Calculated properties

1. FIO₂ (space group P2₁2₁2₁): r2SCAN+rVV10 volume 14.2 Å^3/atom
2. C5H9ErN2O8 (space group C2221): r2SCAN+rVV10 elastic stiffness C44 17.6 GPa, elastic stiffness C55 19.8 GPa, elastic stiffness C66 11.0 GPa
3. intermetallic Sc₃Zn₂Ga₃ (space group Cmcm): DFT (r2SCAN) volume 18.0 Å^3/atom
4. Ba2IrO4 (space group I4/mmm), +2% biaxial strain in the (001) plane: MN15-L DOS near EF (about ±0.2 eV) 0.545 states/eV per atom
5. ordered Ta₀.₅Nb₂.₅Ru (space group I4/mmm): DFT-PBEsol lowest zone-centre optic mode frequency (negative when imaginary) 112.7 cm-1
6. AuBC₄N₄ (space group P4̄3m): PET-OMAD-S (machine-learned potential) lowest zone-centre optic mode frequency (negative when imaginary) -37.24 cm-1
7. C₁₂H₁₂CuN₂O₆ (space group Cc): r2SCAN+rVV10 bulk modulus B0 31 GPa
8. intermetallic La₃MgAg₄ (space group P4/mmm): DFT (r2SCAN) zz component of the Mg electric-field-gradient tensor in its principal axis system 0.20 ×10²¹ V/m², η of the EFG at Mg 0.00, Mg quadrupolar coupling magnitude 0.971 MHz, highest Mg NQR frequency 0.291 MHz